DFT results

TiAs (Fm-3m) / r2SCAN+rVV10 / unit cell volume 137.8 Å³ / number of atoms in the cell 8
SrMnWO6 (P312, #149) / TM / cell volume (Z = 1) 120.4 Å³